First-principles data

Y2Co3Al (R-3m)
functional: PBEsol+DMFT
electronic heat capacity coefficient γ: 16.530 mJ/(mol K²)

Ca2PtSi3 (Fmmm)
functional: r²SCAN
energy above hull: 7 meV/atom
cohesive energy: 4.82 eV/atom
states at Fermi level: 0.33 per eV per atom
unenhanced Sommerfeld coefficient: 4.68 mJ/(mol K²)
density: 4.79 g/cm³
formation energy with spin-orbit coupling: -0.835 eV/atom

Cr2Co3Ni3 (Pmmm)
functional: r²SCAN
energy above hull: 114 meV/atom
cohesive energy: 4.29 eV/atom
states at Fermi level: 0.80 per eV per atom
unenhanced Sommerfeld coefficient: 14.96 mJ/(mol K²)
density: 8.57 g/cm³

Y3Sc2Ga3O12 (Ia-3d)
functional: r²SCAN
vibrational entropy (50 K): 16 J/(mol K)
vibrational entropy (100 K): 76 J/(mol K)
vibrational entropy (200 K): 228 J/(mol K)
vibrational entropy (298 K): 364 J/(mol K)
vibrational entropy (600 K): 664 J/(mol K)
vibrational entropy (1000 K): 906 J/(mol K)

hexagonal MnFeP
functional: r²SCAN
energy above hull: 0.0 meV/atom
cohesive energy: 4.30 eV/atom
states at Fermi level: 0.26 per eV per atom
unenhanced Sommerfeld coefficient: 1.86 mJ/(mol K²)
density: 6.83 g/cm³

Gd (Cmme)
functional: r²SCAN
energy above hull: 96 meV/atom
cohesive energy: 3.93 eV/atom
states at Fermi level: 0.69 per eV per atom
unenhanced Sommerfeld coefficient: 1.64 mJ/(mol K²)
density: 7.67 g/cm³
expt.: Gd (hcp, P63/mmc): density = 7.901 g/cm³ (297 K); Gd (hexagonal, P63/mmc): cohesive energy = 4.14 eV per atom; Gd (α, P63/mmc): Sommerfeld coefficient = 4.48 mJ/(mol K²)

Mn13Fe3 (Amm2)
functional: PBEsol+DMFT
electronic heat capacity coefficient γ: 111.01 mJ/(mol K²)

Y3ZnGa2 (P-3m1)
functional: r²SCAN
energy above hull: 56 meV/atom
cohesive energy: 3.84 eV/atom
states at Fermi level: 0.52 per eV per atom
unenhanced Sommerfeld coefficient: 7.44 mJ/(mol K²)
density: 5.77 g/cm³